Computed values

## amorphous Si23.9Mg10.8Al2.6O62.6
r²SCAN+rVV10 results
remark: a learned potential made the glass
vibrational contribution to the entropy at 300 K: 1.74 k_B per atom
vibrational zero-point energy: 96.5 meV per atom